At the r²SCAN+U level, SnNpK₂O₆ (space group Fm3̄m, No. 225) shows a highest O NQR frequency of 1.45 MHz.
According to r²SCAN+rVV10, Fr2TlAgI6 (space group Fm-3m) has a highest I NQR frequency of 278 MHz.
At the DFT (r2SCAN) level, Sr2ZrNbO6 (space group Fm-3m) shows a highest O NQR frequency of 0.266 MHz.
At the r²SCAN+rVV10 level, AgFr₂SbI₆ (space group Fm3̄m, No. 225) shows a highest I NQR frequency of 253 MHz.
At the DFT (r2SCAN) level, ZnCuGd₂As₂O₂ (space group P4̄m2, No. 115) shows a highest As NQR frequency of 35.1 MHz.